VH (Cccm) by r²SCAN → cell volume 63.00 Å³, number of formula units Z 4
AuScO2 (P4/mmm) by r2SCAN+D3(BJ) → unit cell volume 56.29 Å³, number of atoms in the cell 4
tetragonal Sc3Cu2Al (P4/mmm, No. 123) by PET-OMAD-S (machine-learned potential) → unit cell volume 104.0 Å³, number of formula units Z 1, volume per atom 17.34 Å³
triclinic LiCaTiTaO6 (P-1, No. 2) by r²SCAN → unit cell volume 219.8 Å³, number of atoms in the cell 20, volume per atom 10.99 Å³
orthorhombic SrGa2Se4 (Cccm, No. 66) by PBEsol → cell volume 729.5 Å³, number of formula units Z 4
hexagonal VN (P63/mmc, No. 194) by MACE-MPA-0 (machine-learned potential) → volume of the conventional unit cell (Z = 2) 35.63 Å³
Ti6CuGa2 (P-62m) by r2SCAN+rVV10 → conventional cell volume 143.4 Å³, number of formula units Z 1
Cd4CoCu3 (P4/mmm) by LDA → unit cell volume (Z = 1) 115.6 Å³